{"compound": "Cu2HgS", "space_group": "I-42d, no. 122", "method": "r²SCAN", "energy above the convex hull [meV/atom]": 74, "crystal binding energy relative to isolated atoms [eV/atom]": 2.89, "D_calc [g/cm³]": 6.99, "formation energy per atom including spin-orbit coupling [eV/atom]": -0.087}
{"compound": "LiCu7In8S16", "space_group": "I-4", "method": "r2SCANh", "net magnetization [μB/atom]": 0.00}
{"compound": "Pd(SO4)2·2H2O", "space_group": "P2_1/c, no. 14", "method": "HSE", "theoretical monolayer bandgap Eg [eV]": 2.87}
{"compound": "Mg2MnHfO6", "space_group": "R3, no. 146", "method": "HSE", "theoretical lowest direct bandgap [eV]": 3.71, "theoretical band gap in the presence of spin-orbit coupling [eV]": 3.61}
{"compound": "ZrP2S6", "space_group": "P4_2/m, no. 84", "method": "r²SCAN", "heat of formation [eV/atom]": -0.80}
{"compound": "Tl2Cr2TeSe6", "space_group": "C2/m", "method": "r2SCAN+rVV10 shifted to the HSE06 gap", "theoretical absorption threshold measured from the band-gap energy [eV]": 0.28, "energy at which direct absorption first reaches 10 per micrometre [eV]": 1.20, "absorption coefficient at 589 nm from direct transitions [per μm]": 25, "theoretical maximum power conversion efficiency of a 0.5 μm thick solar cell from direct absorption [%]": 17.7}
{"compound": "Pd4AgTe", "space_group": "P2_1/m, no. 11", "method": "r2SCAN+rVV10", "heat of formation [eV/atom]": -0.21}
{"compound": "La3AgZn2", "space_group": "P4/mmm, no. 123", "method": "r²SCAN", "modulus of elasticity in shear [GPa]": 22.3, "Young's modulus [GPa]": 58.5, "transverse contraction ratio": 0.31, "D_calc [g/cm³]": 6.75, "bulk modulus under hydrostatic loading [GPa]": 50.7, "universal elastic anisotropy (AU)": 0.86}
{"compound": "Ni5(PO4)4", "space_group": "P-1", "method": "r2SCAN+U", "stiffness coefficient c44 [GPa]": 45.4, "stiffness coefficient c55 [GPa]": 50.2, "stiffness coefficient c66 [GPa]": 43.6, "stiffness coefficient c14 [GPa]": 17.7, "stiffness coefficient c15 [GPa]": -15.3, "stiffness coefficient c16 [GPa]": -8.7}
{"compound": "RbSbF3Br", "space_group": "P-1", "system": "(010) surface, 20.4 Å film", "method": "HISS", "remark": "doubtful: it includes the strain energy of another functional's geometry", "surface energy σ [J/m2]": 0.12}
{"compound": "Cu3Nb(PO4)4", "space_group": "Pm, no. 6", "method": "r²SCAN", "modulus of elasticity in shear [GPa]": 39.7, "Young's modulus [GPa]": 92.9, "transverse contraction ratio": 0.17, "D_calc [g/cm³]": 3.94, "bulk modulus under hydrostatic loading [GPa]": 46.6, "universal elastic anisotropy (AU)": 1.4}
{"compound": "In6AlGaP8", "space_group": "Amm2, no. 38", "method": "GGA-PBEsol", "heat of formation [eV/atom]": -0.27}
{"compound": "YAlSi2", "space_group": "P-3m1, no. 164", "system": "(10-12)-oriented surface, outermost layer Al, subsurface YSi2", "method": "r²SCAN", "electron work function [eV]": 3.67}
{"compound": "Bi2SiO5", "space_group": "Cmc21", "method": "r²SCAN", "dominant Raman mode frequency [1/cm]": 99, "percentage of the total Raman spectral area in the strongest line": 22, "scattering efficiency of the most intense Raman band [×10⁻⁹ per cm per sr]": 180, "Raman efficiency summed over all modes [×10⁻⁹ per cm per sr]": 820, "average electronic dielectric constant": 4.55}
{"compound": "RuSbPo", "space_group": "P21/c", "system": "99Ru Mössbauer spectrum", "method": "r²SCAN", "Ru isomer shift δ (vs. Ru metal) [mm/s]": -0.58, "e²qQ for Ru [mm/s]": -0.48, "EFG Vzz (Ru) [×10²¹ V/m²]": -6.15, "asymmetry parameter η of the Ru EFG tensor": 0.37}
{"compound": "tantalum dioxyfluoride (TaO2F)", "space_group": "Cc, no. 9", "method": "r2SCAN with spin–orbit coupling", "hole-band spin splitting [meV]": 8, "conduction-band spin-orbit splitting ΔSO [eV]": 0.46, "SOC-induced conduction-band spin splitting [meV]": 6, "spin-splitting coefficient αCB [eV Å]": 0.20}